Computed values

formula; space group; theory; remark; result
Co4N (tetracobalt nitride); No. 221; vdW-DF2; -; "volume of the unit cell 55.55 Å³; number of formula units Z 1"
Cu24Ta8TeSe31; R3m; r²SCANh; -; unit cell volume (hexagonal axes, 192 atoms) 4437 Å³
half-Heusler BiNiY; -; DFT-r2SCAN; -; "unit cell volume 268.3 Å³; number of atoms in the cell 12; volume per atom 22.36 Å³"
Al2CO; I-42d; GAM; -; "conventional cell volume (Z = 4) 181.6 Å³; volume per atom 11.35 Å³"
Ga4Co3Mn; No. 123; DFT-r2SCAN; doubtful; "conventional cell volume (8 atoms) 97.52 Å³; volume per atom 12.19 Å³"
InBAlN3; No. 4; DFT-PBEsol; -; "unit-cell volume 118.9 Å³; number of atoms in the cell 12"
Ca2Ir4Ge3Sb; P-4m2; DFT-r2SCAN; -; "unit cell volume 187.8 Å³; number of formula units Z 1"
ZnNiSi; No. 74; DFT-PBEsol; -; "unit-cell volume 164.2 Å³; number of atoms in the cell 12"
SnZrK2Te4; No. 10; r²SCAN+rVV10; -; "conventional cell volume 271.0 Å³; number of formula units Z 1; volume per atom 33.88 Å³"
Sn4S3Se4Te; No. 156; rev-vdW-DF2; -; "unit cell volume 297.8 Å³; number of formula units Z 1"
W2C (tungsten hemicarbide); No. 162; DFT-r2SCAN; -; unit cell volume (Z = 3) 112.2 Å³
SnGa2Te; No. 122; DFT-r2SCAN; -; cell volume (16 atoms) 479.4 Å³
Ag2BiTeI3; Cm; r²SCAN+D4; -; "unit-cell volume 517.2 Å³; number of formula units Z 2"
Cd3Ir3Th2La; No. 38; DFT-PBEsol; -; volume of the unit cell (18 atoms) 394.5 Å³
zircon-type scandium orthoarsenate; No. 141; DFT-PBEsol; -; volume of the conventional unit cell (24 atoms) 278.5 Å³
AlBaAs2O8; No. 164; DFT (LDA); -; unit-cell volume (Z = 1) 171.6 Å³
Hf3ZrSSe7; No. 8; r²SCAN+rVV10; -; "conventional cell volume 599.5 Å³; number of formula units Z 2"
Pt; Fm-3m; GFN1-xTB (tight binding); -; "conventional cell volume 69.21 Å³; number of atoms in the cell 4"
Cd5ZnTe6; P3m1; PET-OMAD-S (machine-learned potential); -; "conventional cell volume (12 atoms) 398.4 Å³; volume per atom 33.20 Å³"
Ge5Sb3; No. 221; DFT-HSE06; -; "conventional cell volume (8 atoms) 183.3 Å³; volume per atom 22.92 Å³"
ScLaRb2S4; No. 164; DFT-r2SCAN; -; cell volume (8 atoms) 221.0 Å³
galena (lead monosulfide); -; HSEsol; -; "cell volume V 204.8 Å³; number of atoms in the cell 8"
Pr2LiO3H; No. 71; DFT-r2SCAN; -; cell volume V (14 atoms) 163.9 Å³
NbAu2; P6/mmm; DFT-r2SCAN; -; "unit cell volume 51.60 Å³; number of formula units Z 1; volume per atom 17.20 Å³"